Al4SnO8 (space group C2/m) was studied in PBEsol+D3, where its volume of the unit cell equals 274.9 Å³, its number of formula units Z equals 2 and its volume per atom equals 10.57 Å³.
DyMgSn (space group I4/mmm) was studied in DFT (r2SCAN), where its volume of the unit cell equals 304.3 Å³, its number of atoms in the cell equals 12 and its volume per atom equals 25.36 Å³.
Within hybrid DFT (HSE06), Pd2LiSn (space group Fm-3m) is found to have a volume of the unit cell of 248.7 Å³ and a number of formula units Z of 4.
Within DFT (PBEsol), ZrVN2 (space group Pmma) is found to have a volume of the unit cell (8 atoms) of 81.97 Å³ and a volume per atom of 10.25 Å³.
ZnGaAlO4 (space group Imma) was studied in DFT-LDA, where its volume of the unit cell (Z = 4) equals 271.4 Å³.
Within DFT (r2SCAN), LaYNi4In2 (space group P-6m2) is found to have a volume of the unit cell of 150.3 Å³ and a number of atoms in the cell of 8.
Within vdW-DF-cx, platinum ditelluride (PtTe2) (space group P-3m1) is found to have a volume of the unit cell (Z = 1) of 73.44 Å³ and a volume per atom of 24.48 Å³.
Pd8Li (space group I4/mmm) was studied in MACE-MPA-0 (machine-learned potential), where its volume of the unit cell (Z = 2) equals 274.8 Å³.
Within DFT (r2SCAN), La2TiPt3Ga4 (space group P-4m2) is found to have a volume of the unit cell of 197.8 Å³, a number of atoms in the cell of 10 and a volume per atom of 19.78 Å³.
CuGe2As3 (space group Cm) was studied in DFT (r2SCAN), where its volume of the unit cell equals 264.0 Å³ and its number of atoms in the cell equals 12.
ZrGe3O8 (space group C222) was studied in rigid-ion Morse (force field), where its volume of the unit cell equals 269.7 Å³ and its number of atoms in the cell equals 24.
Within HISS, In3AlSbPAs2 (space group Cm) is found to have a volume of the unit cell (16 atoms) of 435.8 Å³.
Mn2Fe3Al3 (space group Immm) was studied in DFT (r2SCAN), where its volume of the unit cell (16 atoms) equals 210.2 Å³.
Within hybrid DFT (HSE06), WO3 (space group Pm-3m) is found to have a volume of the unit cell (4 atoms) of 54.44 Å³.
CsAg2MnBr8 (space group P-1) was studied in r2SCAN+U+rVV10, where its volume of the unit cell equals 354.6 Å³ and its number of formula units Z equals 1.
Within r2SCAN+rVV10, C24H18N4O6PdS2 (space group P-1) is found to have a volume of the unit cell (Z = 1) of 589.1 Å³ and a volume per atom of 10.71 Å³.
LaPdNiZn (space group R3m) was studied in DFT (r2SCAN), where its volume of the unit cell (hexagonal axes, 12 atoms) equals 231.4 Å³.
chloranil (C6Cl4O2) was studied in rVV10, where its volume of the unit cell (24 atoms) equals 391.9 Å³ and its volume per atom equals 16.33 Å³.
Sc3Mo (space group Immm) was studied in DFT (PBEsol), where its volume of the unit cell equals 160.1 Å³ and its number of atoms in the cell equals 8.
Within DFT-LDA, Li2BiSbO6 (space group P4/m) is found to have a volume of the unit cell (10 atoms) of 116.8 Å³.
Within DFT (PBEsol), Pd2FeCo (space group Imm2) is found to have a volume of the unit cell of 104.3 Å³, a number of atoms in the cell of 8 and a volume per atom of 13.04 Å³.
Within r2SCAN+rVV10, AsOBr3 (space group Pnma) is found to have a volume of the unit cell of 564.6 Å³ and a number of atoms in the cell of 20.
Zr2MoGe2Si4 (space group C222) was studied in DFT (PBEsol), where its volume of the unit cell (18 atoms) equals 281.6 Å³.
AgInTe2 (space group I-42d) was studied in DFT (PBEsol), where its volume of the unit cell equals 528.1 Å³ and its number of atoms in the cell equals 16.